Simulation summary

We ran r²SCAN+U on BaMnTeO6 (P312) (at 300 K) and found that its cubic forces at classical thermal displacements percent of harmonic is 13, its four phonon percent of heat carrying phonons scattering is 6 and its tunnelling percent of conductivity is 2.
When a slab cut parallel to the (10-10) plane of Y6MnSn2 (≈14-Å-thick layer with the outermost Sn substituted by Ge, indices in the ordered crystal's lattice basis) is calculated with DFT (PBEsol), the density of states within about 0.2 eV of the Fermi level is 0.897 states/eV per atom and the largest spin moment on one atom is 2.630 μB.
We ran DFT (r2SCAN) on rhombohedral CaHf3C2N2 (R-3m) and found that its net magnetic moment is 0.0 μB/atom.
When Mg3Si9B36C (R3m) is calculated with r²SCAN + spin-orbit coupling, the valence spin splitting is 0.00 meV and the conduction spin splitting is 0.00 meV.
When trigonal CsBiSnCl6 (P312) is calculated with hybrid DFT (HSE06), the calculated least direct gap is 3.81 eV, the calculated band gap with spin-orbit coupling is 2.95 eV and the calculated least direct gap with spin-orbit coupling is 2.95 eV.
When YNiF6 (P-1) is calculated with r²SCAN+U, the elastic constant (C11) is 41.1 GPa, the elastic constant (C12) is -5.7 GPa, the elastic constant (C13) is 22.5 GPa, the elastic constant (C22) is 45.1 GPa, the elastic constant (C23) is 23.1 GPa and the elastic constant (C33) is 77.4 GPa.
When Cs2SrCo3F12 (C2/m) is calculated with r²SCAN+U, the energy above hull is 14 meV/atom and the density is 4.33 g/cm³.
We ran PET-MAD-S 1.6 (machine-learned potential) on SrRuRhAs2 (I-4m2) and found that its volume is 20 Å³/atom.
When monoclinic Po3Se4 (P2/c) is calculated with r²SCAN+rVV10 (remark: the magnetic order is undecided), the largest atomic moment is 0.36 μB, the magnetisation is 0.04 T, the size of the spin polarisation at Fermi level is 58 % and the lead of parallel spins over the best other order is 0.0 meV per magnetic atom.
When K incorporated on the Mo sublattice (KMo) in 2H-MoS2 is calculated with r²SCAN+rVV10 with HSE06 band edges (remark: further charges may be stable), the transition level above valence band (0/-1) is 0.39 eV, the transition level below conduction band (0/-1) is 1.08 eV, the transition level above valence band (-1/-2) is 0.68 eV, the transition level below conduction band (-1/-2) is 0.80 eV, the transition level above valence band (-2/-3) is 1.40 eV and the transition level below conduction band (-2/-3) is 0.07 eV.
When I41/amd Mo2N(101) on F-43m ScPtSb(110) is calculated with r²SCAN+rVV10 with HSE06 band edges (remark: this method failed a lab check: a barrier's change between two metals on one substrate), the electron barrier is 0.85 eV and the hole barrier is -0.07 eV.
We ran DFT (r2SCAN) on orthorhombic MnFeP2 (Pmc2_1) and found that its mean Bader basin volume (Mn) is 9.3 Å³, its mean Bader basin volume (Fe) is 9.5 Å³ and its mean Bader basin volume (P) is 14.3 Å³.
We ran DFT (r2SCAN) on orthorhombic LaEuZr2O7 (Imma) and found that its volume is 14 Å³/atom.
When fairfieldite (Ca2Mn(PO4)2·2H2O) is calculated with r²SCAN+U, the shear modulus is 42.0 GPa, the Young's modulus is 108 GPa, the Poisson ratio is 0.29, the density is 3.11 g/cm³, the hydrostatic bulk modulus is 83.8 GPa and the universal anisotropy index is 0.49. Experiment gives it a density of 3.095 g/cm³ (fairfieldite, single crystal, calculated from X-ray cell).
We ran DFT (LDA) on orthorhombic ZrTi3Si2 (Fmm2) (remark: doubtful: it includes the strain energy of another functional's geometry) and found that its formation energy is -0.7 eV/atom.
We ran DFT (r2SCAN) on cubic ScMgPtGa (F-43m) and found that its interband ε2 (0.5 eV) is 43, its interband ε2 (0.75 eV) is 63, its interband ε2 (1 eV) is 38, its interband ε2 (1.25 eV) is 16, its interband ε2 (1.5 eV) is 9.5 and its interband ε2 (2 eV) is 8.0.